Calculated properties

r2SCAN predicts that GdSc3S6 (P63/m) (remark: the magnetic order is undecided) has a total spin moment of 0.00 μB per formula unit.

HSE06 gives orthorhombic chromium tantalum selenide (CrTaSe4) (Cmmm, orthorhombic) (remark: another spin order may be lower) a total spin moment of 3.10 μB per formula unit.

r2SCAN+U predicts that La4Co3TiO12 (P-1) has a total spin moment of 1.0 μB per formula unit.

r2SCAN+rVV10 gives orthorhombic barium tantalum oxide (Ba2Ta2O7) (Immm, orthorhombic) a total spin moment of 0.00 μB per formula unit.

r2SCAN predicts that tetragonal Sr-Cu-Ga compound SrCu4Ga2 (I4/mcm, tetragonal) has a total spin moment of 0.00 μB per formula unit.

r2SCAN predicts that monoclinic strontium triarsenide (SrAs3) (C2/m, monoclinic) has a total spin moment of 0.00 μB per formula unit.

r2SCAN gives triclinic CaCrBr5Cl (P1, triclinic) (remark: another spin order may be lower) a total spin moment of 2.0 μB per formula unit.

r2SCAN predicts that tetragonal pentavanadium trisilicide (V5Si3) (I4/mcm, tetragonal) has a total spin moment of 0.00 μB per formula unit.